Computed values

Crystal, Space group, Case, Functional, Remark, Result
AlBeHO5Si, P2_1/c, CB electrons, r2SCAN+SOC, -, thermopower at 600 K for a doping level of 1e+18 cm⁻³ -489 μV K⁻¹; thermopower at 600 K for a doping level of 1e+19 cm⁻³ -294 μV K⁻¹; thermopower at 600 K for a doping level of 1e+20 cm⁻³ -122 μV K⁻¹
BeCd4MgSe2Te4, C2, -, OFR2, -, ΔHf -0.6 eV per atom
KInBr4, Pnna, -, HSE06, -, ΔHf -1.3 eV per atom
HLiO3Se, P2_12_12_1, -, r2SCAN+SOC, -, SOC-corrected r2SCAN band gap 4.87 eV
alpha-quartz O2Si, -, C_O, HSE06, -, metastable (+1/+2) thermodynamic transition level above the valence band edge 2.23 eV; metastable (+1/+2) thermodynamic transition level below the conduction band edge 5.55 eV; metastable (0/+1) thermodynamic transition level above the valence band edge 1.69 eV; metastable (0/+1) thermodynamic transition level below the conduction band edge 6.10 eV
low clinoenstatite MgO3Si, -, "F_O, Wyckoff site 4e at 0.39, 0.22, 0.51, growth conditions giving the lowest defect formation energy", r2SCAN with HSE06 band edges, -, defect formation enthalpy with the Fermi energy at midgap 1.53 eV
CuGaMg2S4, I-42m, N_S, DD-RSH-CAM, further charges may be stable, (-1/0) thermodynamic transition level above the valence band edge 2.35 eV; (-1/0) thermodynamic transition level below the conduction band edge 1.60 eV
Au5Pd, C2/m, -, r2SCAN, -, mean density of states in a window of roughly ±0.2 eV centred on EF 0.278 states/eV per atom
Hf5PbSe8, C2/m, -, r2SCAN+rVV10, -, mass density 8.889 g/cm3; mean nearest-neighbour distance 2.698 angstrom; a 28.29 angstrom; cell length b 3.613 angstrom; unit-cell edge length c 6.354 angstrom; cell angle beta (conventional cell) 95.14 deg
Cs2GaMnS4, Fddd, -, r2SCAN+rVV10, -, separation of the two highest valence bands in the VBM spin channel 0.00 eV
Ir2La3Zn9, Immm, -, r2SCAN, -, "CIELAB lightness L* 79; CIELAB red-green coordinate a* 0.00; CIELAB b* (+ yellow, − blue) 3; CIELAB chroma C* 3"
Mg2SiTe4, I-42m, -, optPBE-vdW, without LO-TO splitting, highest optical phonon frequency at Γ 343 1/cm
Pt5InSi, P4/mmm, -, r2SCAN, -, computed E_gap 0.0 eV
O32Sb12Ta3V, P1, -, r2SCAN, the magnetic order is undecided, magnetic moment 0.0 Bohr magnetons per atom
Sc4YZn5(1 1 0), P4/mmm, "outermost layer Sc4YZn5, subsurface Sc4YZn5", r2SCAN, -, surface formation energy 1.4 J/m²
Al3B2Ru4, P4/mmm, isolated Si impurity, r2SCAN, it replaces Al; with a chemical potential of -1.45 eV for the replaced atom, solution energy relative to the elemental solute -1.44 eV
TbInZrS5, P21/c, -, r2SCAN+rVV10, -, mass density 4.96 g/cm3; energy relative to competing phases 37 meV/atom
CuGeHf4N2, P-6m2, -, WC, -, computed E_gap 0.0 eV
Mg2Pt9Y, R-3m, -, r2SCAN, -, interband ε2 at 3 eV 12; interband ε2 at 5 eV 6.2
diamond-cubic Ge, Fd-3m, Si on Ge's site next to interstitial O, HSE06, -, M_tot (q = 0) 0 μ_B
Ge3Mg5, I4/mcm, -, r2SCAN, -, unscreened Drude plasma frequency ħω_p 3.44 eV; smallest principal value of unscreened ħω_p 2.58 eV; lowest plasmon excitation energy 14.22 eV; solar-weighted absorptance of an optically thick sample 44 %; visible light transmittance of a 10 nm film 15 %; width of the energy range where the principal components of Re ε differ in sign 0.00 eV
CeFeH8Li2, P2/m, -, r2SCAN, -, ΔHf -0.3 eV per atom
CeCuKTe3, Cmcm, -, r2SCAN+rVV10, -, per-atom electron population of the occupied K(3p) states 6.0; K 3p-band center vs. VBM (occupied states) -13.85 eV; per-atom electron population of the occupied Ce(5d) states 2.3; per-atom electron population of the occupied Ce(4f) states 1.1; Ce 4f-band center vs. VBM (occupied states) -0.61 eV; per-atom electron population of the occupied Cu(3d) states 9.8
rhombohedral AlNdO3, -, -, r2SCAN, 4f levels left out, band gap pressure coefficient -4.5 meV/GPa; computed change in band gap per unit volumetric strain 0.94 eV; computed direct-gap volume deformation potential aV 1.18 eV; incompressibility K 208 GPa
α-Al(100)/orthorhombic BaZnF4(010) interface, -, -, r2SCAN+rVV10, this method failed a lab check: work of separation, work of separation 0.351 J/m²
"AlB2-type ThNi2(0001) contact on cubic SrO(100), fit 2", -, -, r2SCAN+rVV10 with HSE06 band edges, this method failed a lab check: a barrier's change between two metals on one substrate, Schottky barrier height for electrons 1.73 eV; Schottky barrier height for holes 3.04 eV
Cs2RbRuO4, C2, -, r2SCAN, -, separation of the two highest valence bands in the VBM spin channel 0.13 eV
CdEuPb, P6_3mc, isolated Cu impurity, r2SCAN, it replaces Cd, ΔH_sol at saturation 0.20 eV; misfit volume ΔV -14.2 Å³ per solute atom
β-TeO3(11-20)/hexagonal KSnAs(10-10) interface, -, -, r2SCAN+rVV10, -, work of separation 1.79 J/m²; smallest cross-interface atomic separation 2.02 angstrom; interface dipole barrier 4.54 eV
"cubic HfRu(100) contact on cubic ScPtSb(100), fit 3", -, -, r2SCAN+rVV10 with HSE06 band edges, this method failed a lab check: a barrier's change between two metals on one substrate, Schottky barrier height for electrons 0.830 eV; Schottky barrier height for holes -0.0531 eV
4H-CSi, P6_3mc, "Co_Si, Wyckoff site 2b, x = 1/3, y = 2/3, z = 0.25", r2SCAN with HSE06 band edges, -, (0/+1) thermodynamic transition level above the valence band edge 1.32 eV; (0/+1) thermodynamic transition level below the conduction band edge 1.82 eV; (-1/0) thermodynamic transition level above the valence band edge 1.73 eV; (-1/0) thermodynamic transition level below the conduction band edge 1.42 eV; (-2/-1) thermodynamic transition level above the valence band edge 2.22 eV; (-2/-1) thermodynamic transition level below the conduction band edge 0.92 eV
Ba5Al5Pb, P-6m2, -, r2SCAN, -, average on-site force constant of Ba 46 N/m; average on-site force constant of Al 72 N/m; average on-site force constant of Pb 40 N/m